Computed values

manganese vanadium oxide Mn₅VO₈ (P1̄, triclinic)
functional: r2SCAN+U
cell volume V (14 atoms): 156.7 Å³
volume per atom: 11.19 Å³

Hg4ZnSe2Te3 (Imm2)
functional: PBEsol
conventional cell volume (20 atoms): 615.1 Å³